DFT results

Task: estimate the r2SCAN result for monoclinic lanthanum pentaphosphide (P2₁/m, No. 11).
Answer: cell volume 265.4 Å³ and number of atoms in the cell 12

Q: What does r2SCAN give for cubic Sc₆Sn₂B (Fm3̄m, No. 225)?
A: The unit cell volume is 770.4 Å³ and the number of atoms in the cell is 36.

Task: estimate the HSE06 result for orthorhombic CsAgZnSe₂ (Cmme, No. 67).
Answer: unit cell volume 607.4 Å³ and number of atoms in the cell 20

Q: What does LDA give for tetragonal TaRhAu₂ (P4/mmm, No. 123)?
A: The cell volume is 62.81 Å³ and the number of formula units Z is 1.

Task: estimate the PBEsol result for cubic perovskite rubidium calcium trifluoride.
Answer: unit cell volume 87.35 Å³, number of atoms in the cell 5 and volume per atom 17.47 Å³

Task: estimate the PBEsol result for CsCl-type nickel monoaluminide.
Answer: unit cell volume (2 atoms) 23.44 Å³ and volume per atom 11.72 Å³

Task: estimate the r2SCAN result for trigonal AsSeS (P3₁21, No. 152).
Answer: unit cell volume 540.9 Å³, number of formula units Z 6 and volume per atom 30.05 Å³

Task: estimate the PET-OMat-S (machine-learned potential) result for PtSeTe (C2/m).
Answer: cell volume (12 atoms) 295.9 Å³

Task: estimate the MS2 result for cubic yttrium hexaboride (Pm3̄m, No. 221).
Answer: unit-cell volume (7 atoms) 67.93 Å³

Q: What does r2SCAN give for tetragonal Ga₂OsO₆ (P4₂/mnm, No. 136)?
A: The cell volume V (18 atoms) is 183.6 Å³.

Task: estimate the LDA result for hexagonal HfCuPb (P6₃/mmc, No. 194).
Answer: unit-cell volume (6 atoms) 109.1 Å³

Task: estimate the r2SCAN+rVV10 result for Bi4MgSe7 (P-3m1).
Answer: unit cell volume 332.5 Å³, number of atoms in the cell 12 and volume per atom 27.71 Å³

Task: estimate the PBE+D3 result for MnP-type palladium monogermanide (Pnma, No. 62).
Answer: unit cell volume 127.6 Å³, number of formula units Z 4 and volume per atom 15.95 Å³

Task: estimate the r2SCAN result for cubic Nb₆Mo₂C₇ (P4₃32, No. 212).
Answer: unit cell volume (Z = 4) 708.6 Å³

Q: What does r2SCAN+U give for monoclinic vanadium dioxide fluoride (Pm, No. 6)?
A: The cell volume is 96.08 Å³, the number of atoms in the cell is 8 and the volume per atom is 12.01 Å³.

Q: What does PET-MAD-S 1.6+D3(BJ) (machine-learned potential) give for trigonal InBPSb (P3m1, No. 156)?
A: The unit-cell volume is 85.76 Å³ and the number of atoms in the cell is 4.